Computed values

## TiN [Fm-3m], on the lattice of HfN
DFT (PBEsol) results
C44: 135.3 GPa
Poisson's ratio (Voigt–Reuss–Hill average): 0.145
longitudinal sound velocity v_l (polycrystalline): 7.522 km/s
polycrystalline shear wave velocity: 4.846 km/s
θ_D from elastic constants: 705.5 K
expt.: unstrained TiN (Fm-3m): Poisson's ratio 0.222 (ceramic, hot isostatically pressed at 180 MPa, about 99.3% dense, vibrating discs), longitudinal speed of sound 9.4 km/s (Brillouin scattering), transverse speed of sound 5.72 km/s (Brillouin scattering); unstrained TiN (cubic, Fm-3m): C44 163 GPa; unstrained TiN (rock-salt (B1), Fm-3m): Debye temperature 636 K

## B2NAs [P-4m2]
DFT (PBEsol) results
C44: 198.9 GPa
Poisson's ratio (Voigt–Reuss–Hill average): 0.171
empirical Vickers hardness estimate: 26.30 GPa
longitudinal sound velocity v_l (polycrystalline): 9.506 km/s
polycrystalline shear wave velocity: 5.990 km/s
θ_D from elastic constants: 928.2 K

## VTaN [P3m1]
PET-OMat-S (machine-learned potential) results
C44: 71.42 GPa
Poisson's ratio (Voigt–Reuss–Hill average): 0.322
longitudinal sound velocity v_l (polycrystalline): 5.691 km/s
polycrystalline shear wave velocity: 2.915 km/s
θ_D from elastic constants: 422.5 K

## AlCuAg₂ [I4̄m2]
PET-MAD-S 1.6 (machine-learned potential) results
C44: 48.43 GPa
Poisson's ratio (Voigt–Reuss–Hill average): 0.399

## Mg2ZnTe3 [I-4m2]
PET-OMAD-S (machine-learned potential) results
C44: 18.43 GPa
Poisson's ratio (Voigt–Reuss–Hill average): 0.337
longitudinal sound velocity v_l (polycrystalline): 3.629 km/s
polycrystalline shear wave velocity: 1.801 km/s
θ_D from elastic constants: 190.6 K

## Mo₂W [I4/mmm]
PET-OMAD-S (machine-learned potential) results
C44: 91.61 GPa
Poisson's ratio (Voigt–Reuss–Hill average): 0.332
longitudinal sound velocity v_l (polycrystalline): 5.518 km/s
polycrystalline shear wave velocity: 2.765 km/s
θ_D from elastic constants: 370.8 K

## Al₂GaNAs₂ [I4̄m2]
PET-OMAD-S (machine-learned potential) results
C44: 60.16 GPa
Poisson's ratio (Voigt–Reuss–Hill average): 0.285
empirical Vickers hardness estimate: 6.890 GPa
longitudinal sound velocity v_l (polycrystalline): 5.810 km/s
polycrystalline shear wave velocity: 3.185 km/s
θ_D from elastic constants: 405.7 K

## AlCuSe₂ [R3̄m]
SevenNet-l3i5 (machine-learned potential) results
C44: 6.58 GPa
Poisson's ratio (Voigt–Reuss–Hill average): 0.368

## Li [Fm-3m]
vdW-DF2 results
C44: 13.49 GPa
Poisson's ratio (Voigt–Reuss–Hill average): 0.332
expt.: Li (bcc, Im-3m): Poisson's ratio 0.359

## Al₂RhMo [P4/mmm]
MACE-MPA-0 (machine-learned potential) results
C44: 99.51 GPa
Poisson's ratio (Voigt–Reuss–Hill average): 0.287
longitudinal sound velocity v_l (polycrystalline): 5.866 km/s
polycrystalline shear wave velocity: 3.204 km/s
θ_D from elastic constants: 441.2 K

## In₂PdNi₃ [P6̄m2]
MACE-MPA-0 (machine-learned potential) results
C44: 30.58 GPa
Poisson's ratio (Voigt–Reuss–Hill average): 0.316
longitudinal sound velocity v_l (polycrystalline): 4.264 km/s
polycrystalline shear wave velocity: 2.212 km/s
θ_D from elastic constants: 288.5 K

## ordered In₀.₂₅Al₀.₇₅Sb [R3m]
PET-OMAD-S (machine-learned potential) results
C44: 22.46 GPa
Poisson's ratio (Voigt–Reuss–Hill average): 0.271
empirical Vickers hardness estimate: 3.969 GPa
longitudinal sound velocity v_l (polycrystalline): 4.238 km/s
polycrystalline shear wave velocity: 2.374 km/s
θ_D from elastic constants: 252.1 K